Computed values

Calculations on Ca3ZrSi2O9 in P21/c with r2SCAN yield a ΔE(VB1–VB2) of 0.00 eV.